Calculated properties

Th2SbON (I-4m2) by DFT-r2SCAN → electron effective mass for density of states calculations 0.86 m₀, effective DOS N_c (T = 300 K) 2e+19 cm⁻³, ΔE to next CB 0.09 eV, m_h* 0.33 m₀, valence band DOS mass 2.4 m₀, effective DOS N_v (T = 300 K) 9.4e+19 cm⁻³
ZnPd7P2Te2 (I4/mmm) by DFT-r2SCAN → modulus of elasticity in shear 41.0 GPa, elastic modulus (E) 111 GPa, lateral contraction ratio ν 0.35, mass per unit volume 8.64 g cm⁻³, inverse volume compressibility 121 GPa, A_U 0.77
vanadium dioxyfluoride (Cc) by DFT-r2SCAN → formation energy from the elements -2.59 eV atom⁻¹
BiPd2Ba5 (I4/mcm) by DFT-r2SCAN → bulk modulus K 24 GPa